According to r²SCAN, orthorhombic AlNi3Ru2Si4 in Cmmm (remark: doubtful: the cell and its end members may not have kept one structure) has a mixing enthalpy with respect to Cmmm Ru2Ni3Al5 and Cmmm Ru2Ni3Si5 of -53.19 meV/atom.